{"compound": "Dy2PdGeO6", "space_group": "P-1", "method": "r²SCAN", "remark": "4f moments left out", "magnetic moment [μB per atom]": 0.0}
{"compound": "Co2Pd", "space_group": "P-3m1, No. 164", "method": "r²SCAN", "magnetisation [T]": 1.27, "spin polarisation at Fermi level [%]": -66}
{"compound": "MgNi2Sn", "space_group": "P6_3/mmc, No. 194", "method": "r²SCAN", "reflectance (450 nm) [%]": 38, "reflectance (550 nm) [%]": 54, "reflectance (633 nm) [%]": 55, "reflectance (650 nm) [%]": 55}
{"compound": "BiCoPa2O8", "space_group": "I-4, No. 82", "method": "r²SCAN+U", "Neel temperature [K]": 1.2, "mean field temperature [K]": 2.7, "Curie Weiss temperature [K]": -1.8, "magnon bandwidth [meV]": 0.41, "fastest magnon speed [km/s]": 0.20}
{"compound": "In2ZrCl6", "space_group": "C2/m, No. 12", "system": "(001) face, slab thickness = 17.2 Å", "method": "HSE", "theoretical band gap [eV]": 3.3}
{"compound": "Sr5Si2N6", "space_group": "C2/c, No. 15", "method": "r²SCAN", "nearest neighbours (Si–N) [Å]": 1.73, "nearest neighbours (Sr–N) [Å]": 2.48}
{"compound": "half-Heusler VRuSb", "space_group": "F-43m", "method": "r²SCAN", "remark": "signs depend on the cell's orientation", "piezoelectric strain coefficient (d14) [pC/N]": -52.0}
{"compound": "CdZnTe2(112) [zincblende (110)] covered by TaSe3(001)", "method": "r²SCAN+rVV10", "remark": "this method failed a lab check: work of separation", "work of separation [J/m²]": 0.21}